DFT results

r2SCAN+rVV10 with HSE06 band edges run on Mg2TeSe in Cm, no. 8, tellurium antisite on the selenium site, site at 0.93 0 0.29, multiplicity 2, Wyckoff letter a finished: number of unpaired spins in charge state +1 = 1, number of unpaired spins in charge state 0 = 0.00
r2SCAN with HSE06 band edges run on kesterite ZnAg2GeS4, zinc antisite on the silver site, site at 0 0 0, multiplicity 2, Wyckoff letter a (remark: further charges may be stable) finished: number of unpaired spins in charge state +1 = 0.00, number of unpaired spins in charge state 0 = 1
r2SCAN with HSE06 band edges run on pyrite-type SiN2, substitutional sulfur impurity at the nitrogen site finished: number of unpaired spins in charge state +1 = 0.00, number of unpaired spins in charge state 0 = 1, number of unpaired spins in charge state -1 = 0.00
r2SCAN+rVV10 with HSE06 band edges run on β-SnS in Cmcm, Cr on Sn's site (remark: By its imaginary polar vibration the perfect crystal would distort at 0 K, and these numbers are for the undistorted form) finished: number of unpaired spins in charge state +1 = 3, number of unpaired spins in charge state 0 = 4
r2SCAN with HSE06 band edges run on MgSb2O4 in P42/mbc, no. 135, native antimony interstitial (remark: further charges may be stable) finished: number of unpaired spins in charge state +3 = 0.00, number of unpaired spins in charge state +2 = 1, number of unpaired spins in charge state +1 = 0.00, number of unpaired spins in charge state 0 = 1, number of unpaired spins in charge state -1 = 0.00
r2SCAN with HSE06 band edges run on Ti7Zr5O24 in Pc, no. 7, missing oxygen atom, site at 0.06 0.34 0.33, multiplicity 2, Wyckoff letter a (remark: further charges may be stable) finished: number of unpaired spins in charge state +2 = 0.00, number of unpaired spins in charge state +1 = 1, number of unpaired spins in charge state 0 = 0.00
r2SCAN with HSE06 band edges run on BiAg3O3 in I41, no. 80, bismuth antisite on the silver site, crystallographic site 8b, atomic coordinates (0.03, 0.59, 0.12) (remark: further charges may be stable) finished: number of unpaired spins in charge state +2 = 0.00, number of unpaired spins in charge state 0 = 0.00, number of unpaired spins in charge state -1 = 1, number of unpaired spins in charge state -2 = 0.00
r2SCAN with HSE06 band edges run on ScGeSbO6 in P42nm, no. 102, substitutional zirconium impurity at the scandium site (remark: further charges may be stable) finished: number of unpaired spins in charge state +1 = 0.00, number of unpaired spins in charge state 0 = 1